{"compound": "CdZn2Te3", "space_group": "P3m1", "method": "MACE-MPA-0 (machine-learned potential)", "unit-cell volume [Å³]": 192.5, "number of formula units Z": 1}
{"compound": "trigonal Ba3As4O12Br2", "space_group": "P-3", "method": "r2SCAN+rVV10", "unit cell volume [Å³]": 363.5, "number of formula units Z": 1, "volume per atom [Å³]": 17.31}
{"compound": "hexagonal AlTb3", "space_group": "P63/mmc", "method": "r2SCAN", "cell volume [Å³]": 431.4, "number of atoms in the cell": 16, "volume per atom [Å³]": 26.96}
{"compound": "GeSiC2", "space_group": "I-42d", "method": "r2SCAN", "unit cell volume (16 atoms) [Å³]": 177.4}
{"compound": "Ag2O3", "space_group": "Fdd2", "method": "PET-MAD-S 1.6 (machine-learned potential)", "cell volume (Z = 8) [Å³]": 494.9}
{"compound": "Hg4Se3Te", "space_group": "Amm2", "method": "HSE12s", "unit cell volume (16 atoms) [Å³]": 493.3}
{"compound": "Ta2Co2AlAs", "space_group": "Fdd2", "method": "r2SCAN", "volume of the conventional unit cell [Å³]": 734.2, "number of atoms in the cell": 48}
{"compound": "CsCl-type ScMg", "method": "r2SCAN", "volume of the conventional unit cell (Z = 1) [Å³]": 46.57, "volume per atom [Å³]": 23.28}